Calculated properties

SCAN run on BaSn₅ in #191 finished: formation energy per atom = -0.34 eV per atom
MACE-MPA-0 (machine-learned potential) run on NaSiGe₅ in #36 (remark: doubtful: it relaxed to a cell whose proportions differ from the given one's by over 8%) finished: formation energy per atom = -0.01 eV per atom
DFT-r2SCAN run on SrPb2CdF8 in Pmmm finished: formation energy per atom = -2.95 eV per atom
DFT-HSE06 run on InGa3Al2N6 in Pmm2 (remark: doubtful: it includes the strain energy of another functional's geometry) finished: formation energy per atom = -0.72 eV per atom
DFT-r2SCAN run on ScCoCuGa in F-43m finished: formation energy per atom = -0.35 eV per atom
DFT-r2SCAN run on AcGe2 in P6/mmm finished: formation energy per atom = -0.66 eV per atom
DFT (LDA) run on Hf₅Ru₃ in #123 finished: formation energy per atom = -0.57 eV per atom
r2SCAN+U run on CuMoF₅ in #2 finished: formation energy per atom = -2.36 eV per atom